Computed values

Within BEEF-vdW, Ca₂In in Cmc2₁ is found to have a cell volume V of 412.6 Å³, a number of atoms in the cell of 12 and a volume per atom of 34.38 Å³.
Within r²SCAN+U, Ca2CeVO6 in P21/c is found to have a cell volume V of 255.0 Å³ and a number of atoms in the cell of 20.
Tl₂CdTe₄ in I-42d was studied in r²SCAN+rVV10, where its cell volume V equals 989.2 Å³, its number of atoms in the cell equals 28 and its volume per atom equals 35.33 Å³.
B2 YZn was studied in revPBE, where its cell volume V equals 46.77 Å³ and its number of atoms in the cell equals 2.
Nb₃Ag in Pm-3m was studied in r²SCAN, where its cell volume V equals 71.00 Å³ and its number of formula units Z equals 1.
SrPdSn₂Si in I4mm was studied in HSE, where its cell volume V equals 233.5 Å³, its number of formula units Z equals 2 and its volume per atom equals 23.35 Å³.
Within GGA-PBEsol, TlAlCO in P63mc is found to have a cell volume V of 106.6 Å³ and a number of atoms in the cell of 8.
GeSb₂S₇ in P1 was studied in r²SCAN+rVV10, where its cell volume V equals 2074 Å³ and its number of atoms in the cell equals 80.
Within MACE-MPA-0 (machine-learned potential), tantalum(V) oxide in Cmmm is found to have a cell volume V of 198.8 Å³, a number of formula units Z of 2 and a volume per atom of 14.20 Å³.
Within WC, Pb₂TiZrO₆ in P4/mmm is found to have a cell volume V of 132.6 Å³ and a number of atoms in the cell of 10.
Within HSE, HfTi₂Fe₃Rh₃Ga₃ in Imm2 is found to have a cell volume V (24 atoms) of 322.5 Å³.
Within r²SCAN, Ti₂MnRh₃ in Cmmm is found to have a cell volume V (12 atoms) of 173.5 Å³.